Compound, Space group, System, Theory, Remark, Result
trigonal Ag2 Ca1 Se2, P3̄m1, -, r2SCAN, -, effective mass of electrons 0.16 m0
La4As2TeS, Imma, "(110) surface, 15.3 Å film", HISS, doubtful: it includes the strain energy of another functional's geometry, surface formation energy 0.56 J m-2
monoclinic Br4 Sn1 Sr1, P2/m, -, r2SCAN+rVV10 shifted to the HSE06 gap, -, "E_onset (direct absorption, α = 1/μm) 3.66 eV; theoretical excess of the optical onset over the energy gap 0.34 eV; E_onset (direct absorption, α = 10/μm) 4.20 eV; coefficient of direct absorption for 589 nm light 0.00 per μm; maximum theoretical PV efficiency for a 0.5-micrometer-thick absorber (direct absorption only) 0.6 %"
monoclinic As2 Fe1 O8 Sr1, C2/m, -, r2SCAN+U, -, 11 component of the elastic stiffness tensor in Voigt notation 99.5 GPa; 12 component of the elastic stiffness tensor in Voigt notation 40.6 GPa; 13 component of the elastic stiffness tensor in Voigt notation 26.3 GPa; 22 component of the elastic stiffness tensor in Voigt notation 198 GPa; 23 component of the elastic stiffness tensor in Voigt notation 54.0 GPa; 33 component of the elastic stiffness tensor in Voigt notation 109 GPa
tetragonal Cr1 Mg1 Pt6, P4/mmm, -, r2SCAN, -, D(EF) with spin-orbit interaction 1.14 per eV per atom; cohesion energy calculated with SO coupling 4.97 eV/atom
rhombohedral Al3 Cs2 F12 K1, R3̄m, -, r2SCAN, -, most intense Raman peak 529 cm-1; percentage of the total Raman spectral area in the strongest line 59; differential Raman cross section per unit volume of the strongest line 8.3 ×10⁻⁹ per cm per sr; Raman scattering efficiency dS/dΩ summed over all modes 14 ×10⁻⁹ per cm per sr; average electronic permittivity εel 2.04
triclinic As2 Cu1 Fe2 H2 O10, P1̄, -, r2SCAN+U, -, Cu RMS displacement per axis at 0 K 0.043 Å; Fe RMS displacement per axis at 0 K 0.040 Å; H RMS displacement per axis at 0 K 0.136 Å; As RMS displacement per axis at 0 K 0.035 Å; O RMS displacement per axis at 0 K 0.059 Å
BaLaMg4Pt2, Amm2, -, r2SCAN, -, Bader partial charge averaged over Ba sites 1.02 e; Bader partial charge averaged over La sites 1.26 e; Bader partial charge averaged over Mg sites 1.05 e; Bader partial charge averaged over Pt sites -3.23 e
triclinic As26 Ga27 N1, P1, -, r2SCAN shifted to the HSE06 gap, -, "theoretical excess of the optical onset over the energy gap 0.07 eV; E_onset (direct absorption, α = 10/μm) 2.55 eV; coefficient of direct absorption for 589 nm light 4.1 per μm; maximum theoretical PV efficiency for a 0.5-micrometer-thick absorber (direct absorption only) 29.6 %"
monoclinic C₁₄H₁₅BrN₂O, P2₁, -, r2SCAN+rVV10, -, electron effective mass mn* (density of states) 11 m0; conduction band effective density of states Nc at 300 K 8.8e+20 cm⁻³; splitting between the lowest and second-lowest conduction bands 0.00 eV; mh* 8.3 m0; DOS effective mass m*_DOS (holes) 8.8 m0; NV (300 K) 6.5e+20 cm⁻³
CsCuS4, P212121, -, r2SCAN+rVV10, -, average Cs vibrational frequency ωav 58 cm-1; average Cu vibrational frequency ωav 131 cm-1; average S vibrational frequency ωav 241 cm-1
Y3Cu4In7, C2/m, -, r2SCAN, -, dip position in the reflection spectrum 480 nm; reflectivity at the dip wavelength 51 %